## Ba₂NpTiS₆ (Fm-3m)
r2SCAN+rVV10 shifted to the HSE06 gap results
refractive index at long wavelengths: 3.06
electronic permittivity: 9.34
refractive index at 589 nm: 3.06
onset of direct absorption at 1 per μm: 1.18 eV
computed onset above band gap: 0.06 eV
onset of direct absorption at 10 per μm: 1.43 eV

## Sc₃Ni₂In₄ (P-6)
DFT-r2SCAN results
electrons per atom (filled shells, In 5p): 2.4
band centre from the Fermi level (filled shells, In 5p): -2.96 eV